Simulation summary

We ran DFT-r2SCAN on orthorhombic K<sub>2</sub>CuMn<sub>2</sub>(SeH)Se<sub>3</sub> (space group Aem2, no. 39) and found that its largest atomic moment is 4.14 μB, its magnetisation is 0.00 T and its lead of parallel spins over the best other order is -117 meV per magnetic atom.